Simulation summary

crystal  space group  functional  result
YLuO3  P6_3/mmc  DFT (PBE)  conventional cell volume (10 atoms) 149.2 Å³; volume per atom 14.92 Å³
Li4TiS4  P-43m  HSEsol  unit cell volume (Z = 1) 185.6 Å³
fcc titanium  -  DFT (PBE)  cell volume V (4 atoms) 69.28 Å³; volume per atom 17.32 Å³
high quartz (silicon dioxide)  -  PBE+D3  unit cell volume 124.6 Å³; number of formula units Z 3
NaCo2O4  C2/m  r2SCAN+U  cell volume V 301.0 Å³; number of formula units Z 4; volume per atom 10.75 Å³
celestine (strontium sulphate)  Pnma  DFT (r2SCAN)  cell volume (Z = 4) 308.2 Å³
LaRh6Ge4  P-6m2  DFT (r2SCAN)  conventional cell volume (Z = 1) 173.1 Å³; volume per atom 15.74 Å³
LaAlGa2O6  R-3  AM05  volume of the conventional unit cell (hexagonal axes, 30 atoms) 377.0 Å³
NaCaIBr2  Cmcm  DFT (r2SCAN)  conventional cell volume (Z = 4) 646.6 Å³; volume per atom 32.33 Å³
Nd2Zr2O7  Fd-3m  DFT (r2SCAN)  conventional cell volume 1228 Å³; number of formula units Z 8
Ag2PuCl6  C2/m  hybrid DFT (HSE06)  unit cell volume 535.2 Å³; number of atoms in the cell 18
AgInSnSe4  I-4  r2SCAN+rVV10  cell volume V 387.8 Å³; number of formula units Z 2